Simulation summary

crystal & space group & method & result \\
\hline
TlScSn2Cl8 & P-1 & r2SCAN+rVV10 & main component V$_{zz}$ of the EFG tensor at Tl -10.5 ×10²¹ V/m²; thallium electric field gradient (EFG) asymmetry parameter 0.18; main component V$_{zz}$ of the EFG tensor at Sc 2.38 ×10²¹ V/m²; scandium electric field gradient (EFG) asymmetry parameter 0.72; magnitude of the Sc quadrupole coupling constant 12.7 MHz; highest nuclear quadrupole resonance frequency of scandium 2.57 MHz \\
tetragonal BaSrTe$_4$ & P4/nbm & r2SCAN+rVV10 & main component V$_{zz}$ of the EFG tensor at Ba -1.06 ×10²¹ V/m²; barium electric field gradient (EFG) asymmetry parameter 0.00; magnitude of the Ba quadrupole coupling constant 6.05 MHz; highest nuclear quadrupole resonance frequency of barium 3.03 MHz; main component V$_{zz}$ of the EFG tensor at Sr 0.46 ×10²¹ V/m²; strontium electric field gradient (EFG) asymmetry parameter 0.00 \\
tetragonal Li$_2$EuGeS$_4$ & I$\bar{4}$2m & r²SCAN & main component V$_{zz}$ of the EFG tensor at Li 0.195 ×10²¹ V/m²; lithium electric field gradient (EFG) asymmetry parameter 0.00; magnitude of the Li quadrupole coupling constant 0.189 MHz; highest nuclear quadrupole resonance frequency of lithium 0.094 MHz; main component V$_{zz}$ of the EFG tensor at Eu -1.45 ×10²¹ V/m²; europium electric field gradient (EFG) asymmetry parameter 0.00 \\
orthorhombic Ir$_2$InB$_2$ & Fddd & r²SCAN & main component V$_{zz}$ of the EFG tensor at In -11.6 ×10²¹ V/m²; indium electric field gradient (EFG) asymmetry parameter 0.95; magnitude of the In quadrupole coupling constant 216 MHz; highest nuclear quadrupole resonance frequency of indium 33.2 MHz; main component V$_{zz}$ of the EFG tensor at B 2.11 ×10²¹ V/m²; boron electric field gradient (EFG) asymmetry parameter 0.79 \\
trigonal RbInZrBr$_6$ & P$\bar{3}$1c & r2SCAN+rVV10 & main component V$_{zz}$ of the EFG tensor at Br 12.0 ×10²¹ V/m²; bromine electric field gradient (EFG) asymmetry parameter 0.75; magnitude of the Br quadrupole coupling constant 89.2 MHz; highest nuclear quadrupole resonance frequency of bromine 48.6 MHz \\
monoclinic Ti$_2$Nb$_6$Sn & C2/m & r²SCAN & main component V$_{zz}$ of the EFG tensor at Ti -3.52 ×10²¹ V/m²; titanium electric field gradient (EFG) asymmetry parameter 0.44; magnitude of the Ti quadrupole coupling constant 21.0 MHz; highest nuclear quadrupole resonance frequency of titanium 4.41 MHz; main component V$_{zz}$ of the EFG tensor at Sn 2.71 ×10²¹ V/m²; tin electric field gradient (EFG) asymmetry parameter 0.54 \\
monoclinic Na$_3$BiPu$_2$Se$_6$ & C2/m & r2SCAN+rVV10 & main component V$_{zz}$ of the EFG tensor at Bi -7.05 ×10²¹ V/m²; bismuth electric field gradient (EFG) asymmetry parameter 0.07; magnitude of the Bi quadrupole coupling constant 71.9 MHz; highest nuclear quadrupole resonance frequency of bismuth 12.0 MHz \\
tetragonal Hf$_2$Rh$_2$Sn & P4/mbm & r²SCAN & main component V$_{zz}$ of the EFG tensor at Hf 25.2 ×10²¹ V/m²; hafnium electric field gradient (EFG) asymmetry parameter 0.50; magnitude of the Hf quadrupole coupling constant 2055 MHz; highest nuclear quadrupole resonance frequency of hafnium 429 MHz; main component V$_{zz}$ of the EFG tensor at Rh 8.18 ×10²¹ V/m²; rhodium electric field gradient (EFG) asymmetry parameter 0.99 \\
monoclinic Ba$_7$PdAu$_4$ & Cm & r²SCAN & main component V$_{zz}$ of the EFG tensor at Pd -1.10 ×10²¹ V/m²; magnitude of the Pd quadrupole coupling constant 17.5 MHz; highest nuclear quadrupole resonance frequency of palladium 5.20 MHz \\
orthorhombic La$_2$Pt$_6$AlSi & Pmmn & r²SCAN & main component V$_{zz}$ of the EFG tensor at La -1.55 ×10²¹ V/m²; lanthanum electric field gradient (EFG) asymmetry parameter 0.77; magnitude of the La quadrupole coupling constant 7.73 MHz; highest nuclear quadrupole resonance frequency of lanthanum 1.55 MHz; main component V$_{zz}$ of the EFG tensor at Al -2.54 ×10²¹ V/m²; aluminum electric field gradient (EFG) asymmetry parameter 0.02 \\
L12 titanium trialuminide & Pm$\bar{3}$m & r²SCAN & main component V$_{zz}$ of the EFG tensor at Ti 0.00 ×10²¹ V/m²; main component V$_{zz}$ of the EFG tensor at Al 1.74 ×10²¹ V/m²; aluminum electric field gradient (EFG) asymmetry parameter 0.00; magnitude of the Al quadrupole coupling constant 6.18 MHz; highest nuclear quadrupole resonance frequency of aluminum 1.85 MHz \\
C12H26Cl2N2O2 & P-1 & r2SCAN+rVV10 & main component V$_{zz}$ of the EFG tensor at O -16.8 ×10²¹ V/m²; oxygen electric field gradient (EFG) asymmetry parameter 0.89; magnitude of the O quadrupole coupling constant 10.4 MHz; highest nuclear quadrupole resonance frequency of oxygen 2.80 MHz; main component V$_{zz}$ of the EFG tensor at N 2.36 ×10²¹ V/m²; nitrogen electric field gradient (EFG) asymmetry parameter 0.97 \\
rhombohedral NaLiSn$_2$Br$_6$ & R3 & r2SCAN+rVV10 & main component V$_{zz}$ of the EFG tensor at Na 0.179 ×10²¹ V/m²; sodium electric field gradient (EFG) asymmetry parameter 0.00; magnitude of the Na quadrupole coupling constant 0.450 MHz; highest nuclear quadrupole resonance frequency of sodium 0.225 MHz; main component V$_{zz}$ of the EFG tensor at Li 0.021 ×10²¹ V/m²; lithium electric field gradient (EFG) asymmetry parameter 0.00 \\
hexagonal Sc$_3$Pd$_2$CuIn$_3$ & P$\bar{6}$2m & r²SCAN & main component V$_{zz}$ of the EFG tensor at In 9.08 ×10²¹ V/m²; indium electric field gradient (EFG) asymmetry parameter 0.86; magnitude of the In quadrupole coupling constant 169 MHz; highest nuclear quadrupole resonance frequency of indium 26.4 MHz \\
monoclinic Pa$_2$O$_3$Br$_4$ & C2/m & r2SCAN+rVV10 & main component V$_{zz}$ of the EFG tensor at Pa 53.5 ×10²¹ V/m²; protactinium electric field gradient (EFG) asymmetry parameter 0.78 \\
tetragonal Sc$_2$RuPt & P4/mmm & r²SCAN & main component V$_{zz}$ of the EFG tensor at Sc 1.24 ×10²¹ V/m²; scandium electric field gradient (EFG) asymmetry parameter 0.00; magnitude of the Sc quadrupole coupling constant 6.58 MHz; highest nuclear quadrupole resonance frequency of scandium 1.41 MHz; main component V$_{zz}$ of the EFG tensor at Ru 2.55 ×10²¹ V/m²; ruthenium electric field gradient (EFG) asymmetry parameter 0.00 \\
Rb2Zn(H2P2O7)2·2H2O & P-1 & r²SCAN & main component V$_{zz}$ of the EFG tensor at Rb -3.33 ×10²¹ V/m²; rubidium electric field gradient (EFG) asymmetry parameter 0.26; magnitude of the Rb quadrupole coupling constant 10.8 MHz; highest nuclear quadrupole resonance frequency of rubidium 5.44 MHz; main component V$_{zz}$ of the EFG tensor at Zn -0.62 ×10²¹ V/m²; zinc electric field gradient (EFG) asymmetry parameter 0.93 \\
Sc4Ru2PdCu & R-3m & r²SCAN & main component V$_{zz}$ of the EFG tensor at Ru -0.42 ×10²¹ V/m²; ruthenium electric field gradient (EFG) asymmetry parameter 0.00; magnitude of the Ru quadrupole coupling constant 4.71 MHz; highest nuclear quadrupole resonance frequency of ruthenium 1.41 MHz; main component V$_{zz}$ of the EFG tensor at Pd -0.47 ×10²¹ V/m²; palladium electric field gradient (EFG) asymmetry parameter 0.00 \\
trigonal CaYGa$_2$Al$_2$ & P$\bar{3}$m1 & r²SCAN & main component V$_{zz}$ of the EFG tensor at Ga 4.15 ×10²¹ V/m²; gallium electric field gradient (EFG) asymmetry parameter 0.00; magnitude of the Ga quadrupole coupling constant 17.2 MHz; highest nuclear quadrupole resonance frequency of gallium 8.59 MHz; main component V$_{zz}$ of the EFG tensor at Al 1.25 ×10²¹ V/m²; aluminum electric field gradient (EFG) asymmetry parameter 0.00 \\
orthorhombic Ca$_3$Mn$_2$O$_7$ & Cmcm & r2SCAN+U & main component V$_{zz}$ of the EFG tensor at Mn -2.22 ×10²¹ V/m²; manganese electric field gradient (EFG) asymmetry parameter 0.19; magnitude of the Mn quadrupole coupling constant 17.7 MHz; highest nuclear quadrupole resonance frequency of manganese 5.27 MHz \\
Rb3AgCu2Cl8 & C2/m & r2SCAN+U+rVV10 & main component V$_{zz}$ of the EFG tensor at Ag -4.76 ×10²¹ V/m²; silver electric field gradient (EFG) asymmetry parameter 0.41; main component V$_{zz}$ of the EFG tensor at Cu -13.5 ×10²¹ V/m²; copper electric field gradient (EFG) asymmetry parameter 0.50; magnitude of the Cu quadrupole coupling constant 72.1 MHz; highest nuclear quadrupole resonance frequency of copper 37.5 MHz \\
Ag2ICl2 & Immm & r2SCAN+rVV10 & main component V$_{zz}$ of the EFG tensor at Ag -3.12 ×10²¹ V/m²; silver electric field gradient (EFG) asymmetry parameter 0.48; main component V$_{zz}$ of the EFG tensor at I -69.9 ×10²¹ V/m²; iodine electric field gradient (EFG) asymmetry parameter 0.02; magnitude of the I quadrupole coupling constant 1162 MHz; highest nuclear quadrupole resonance frequency of iodine 349 MHz \\
trigonal BaSrVF$_6$ & P$\bar{3}$1c & r2SCAN+U & main component V$_{zz}$ of the EFG tensor at F 3.85 ×10²¹ V/m²; fluorine electric field gradient (EFG) asymmetry parameter 0.33 \\
orthorhombic BaLaAgTe$_2$S & Cmcm & r2SCAN+rVV10 & main component V$_{zz}$ of the EFG tensor at Ag -1.18 ×10²¹ V/m²; silver electric field gradient (EFG) asymmetry parameter 0.76; main component V$_{zz}$ of the EFG tensor at Ba 1.08 ×10²¹ V/m²; barium electric field gradient (EFG) asymmetry parameter 0.23; magnitude of the Ba quadrupole coupling constant 6.17 MHz; highest nuclear quadrupole resonance frequency of barium 3.11 MHz \\